First-principles data

- ordered Mg0.4Cd0.4Hg0.2Se0.2Te0.8 [Cm], -1% (010) biaxial strain: r2SCAN energy relative to the unstrained cell 1.343 meV/atom, mean in-plane stress, positive in tension -0.648 GPa
- chromium monogermanide [P213], +0.5% (001) biaxial strain: HISS (remark: doubtful) energy relative to the unstrained cell 0.193 meV/atom, mean in-plane stress, positive in tension 0.254 GPa
- Ag2BaCuIn [I4mm], ε_[001] = -3%, uniaxial: PET-OMat-S (machine-learned potential) energy relative to the unstrained cell 2.039 meV/atom, uniaxial stress, positive in tension -0.891 GPa
- pyrite-type GeN2, +1% (001) biaxial strain: PET-OMAD-S (machine-learned potential) energy relative to the unstrained cell 2.895 meV/atom, mean in-plane stress, positive in tension 5.421 GPa
- MgPt4PdSb [P4/mmm], +1.5% biaxial strain in the (001) plane: MACE-MPA-0 (machine-learned potential) energy relative to the unstrained cell 4.056 meV/atom, mean in-plane stress, positive in tension 2.438 GPa
- Ag2HgS3SiTe [Cm], -1% (010) biaxial strain: PBEsol energy relative to the unstrained cell 1.291 meV/atom, mean in-plane stress, positive in tension -0.856 GPa
- SiGe [R-3m], +1.5% biaxial strain in the (0001) plane: GFN1-xTB (tight binding) energy relative to the unstrained cell 4.959 meV/atom, mean in-plane stress, positive in tension 2.225 GPa
- BaSbAs [P21/m], -1% uniaxial strain along [001]: PBEsol energy relative to the unstrained cell 0.434 meV/atom, uniaxial stress, positive in tension -0.433 GPa
- Ga2O3 [Pbcn], +2% biaxial strain in the (100) plane, other dimensions held: PBEsol energy relative to the unstrained cell 11.00 meV/atom, mean in-plane stress, positive in tension 8.824 GPa
- alpha-bismuth telluride, ε_[11-20] = -1.5%, uniaxial: GFN1-xTB (tight binding) energy relative to the unstrained cell 0.598 meV/atom, uniaxial stress, positive in tension -0.377 GPa
- AlMoNiTa [F-43m], ε_[001] = -0.75%, uniaxial: SevenNet-0 (machine-learned potential) energy relative to the unstrained cell 0.138 meV/atom, uniaxial stress, positive in tension -0.401 GPa
- K2NiF4-type Rb2MgF4 [I4/mmm], +1% uniaxial strain along [100]: r2SCAN energy relative to the unstrained cell 0.369 meV/atom, uniaxial stress, positive in tension 0.722 GPa